| Compound | Symmetry | Functional | Result |
|---|---|---|---|
| RbNp(PO4)2 | C2/m, monoclinic | r2SCAN+U | field gradient Vzz (Rb) -3.32 ×10²¹ V/m²; field gradient's asymmetry (Rb) 0.33; quadrupole coupling size (Rb) 10.7 MHz; highest NQR line (Rb) 5.45 MHz; field gradient Vzz (P) -5.45 ×10²¹ V/m²; field gradient's asymmetry (P) 0.47 |
| CaLaCrWO6 | Pc, monoclinic | r2SCAN+U | field gradient Vzz (Ca) -1.96 ×10²¹ V/m²; field gradient's asymmetry (Ca) 0.35; quadrupole coupling size (Ca) 1.93 MHz; highest NQR line (Ca) 0.409 MHz; field gradient Vzz (La) -9.84 ×10²¹ V/m²; field gradient's asymmetry (La) 0.71 |
| Y5Pd2Te | I4/mcm, tetragonal | DFT (r2SCAN) | field gradient Vzz (Pd) -2.28 ×10²¹ V/m²; field gradient's asymmetry (Pd) 0.40; quadrupole coupling size (Pd) 36.3 MHz; highest NQR line (Pd) 10.6 MHz; field gradient Vzz (Te) 2.51 ×10²¹ V/m²; field gradient's asymmetry (Te) 0.00 |
| ZnInON | Pmc21 | DFT (r2SCAN) | field gradient Vzz (Zn) -7.79 ×10²¹ V/m²; field gradient's asymmetry (Zn) 0.52; quadrupole coupling size (Zn) 23.0 MHz; highest NQR line (Zn) 6.58 MHz; field gradient Vzz (In) -10.9 ×10²¹ V/m²; field gradient's asymmetry (In) 0.67 |
| MgAl2Te3Se | P1 | r2SCAN+rVV10 | field gradient Vzz (Mg) 0.46 ×10²¹ V/m²; field gradient's asymmetry (Mg) 0.83; quadrupole coupling size (Mg) 2.21 MHz; highest NQR line (Mg) 0.601 MHz; field gradient Vzz (Se) -15.1 ×10²¹ V/m²; field gradient's asymmetry (Se) 0.78 |
| HfRhSn | P-62c, hexagonal | DFT (r2SCAN) | field gradient Vzz (Hf) -12.0 ×10²¹ V/m²; field gradient's asymmetry (Hf) 0.89; quadrupole coupling size (Hf) 981 MHz; highest NQR line (Hf) 192 MHz; field gradient Vzz (Sn) 6.55 ×10²¹ V/m²; field gradient's asymmetry (Sn) 0.93 |
| La5Si2Te | I4/mcm, tetragonal | DFT (r2SCAN) | field gradient Vzz (Si) 3.94 ×10²¹ V/m²; field gradient's asymmetry (Si) 0.40; field gradient Vzz (Te) 6.76 ×10²¹ V/m²; field gradient's asymmetry (Te) 0.00 |
| CsCuAm2S4 | Cmcm, orthorhombic | r2SCAN+rVV10 | field gradient Vzz (Cs) 5.32 ×10²¹ V/m²; field gradient's asymmetry (Cs) 0.78; quadrupole coupling size (Cs) 0.442 MHz; highest NQR line (Cs) 0.088 MHz; field gradient Vzz (Cu) -2.22 ×10²¹ V/m²; field gradient's asymmetry (Cu) 0.58 |
| Y6P5Se | C2/m | DFT (r2SCAN) | field gradient Vzz (Se) 0.14 ×10²¹ V/m²; field gradient's asymmetry (Se) 0.64 |
| C14H16N14Zn | C2/m, monoclinic | r2SCAN+rVV10 | field gradient Vzz (Zn) 2.23 ×10²¹ V/m²; field gradient's asymmetry (Zn) 0.46; quadrupole coupling size (Zn) 6.57 MHz; highest NQR line (Zn) 1.90 MHz |
| Mg4RhBi | C2/c, monoclinic | DFT (r2SCAN) | field gradient Vzz (Rh) -17.0 ×10²¹ V/m²; field gradient's asymmetry (Rh) 0.13; field gradient Vzz (Bi) 7.61 ×10²¹ V/m²; field gradient's asymmetry (Bi) 0.35; quadrupole coupling size (Bi) 77.7 MHz; highest NQR line (Bi) 12.8 MHz |
| Ca2ScPt7Ge3 | I-4m2, tetragonal | DFT (r2SCAN) | field gradient Vzz (Ca) -0.90 ×10²¹ V/m²; field gradient's asymmetry (Ca) 0.23; quadrupole coupling size (Ca) 0.885 MHz; highest NQR line (Ca) 0.189 MHz; field gradient Vzz (Sc) -0.30 ×10²¹ V/m²; field gradient's asymmetry (Sc) 0.00 |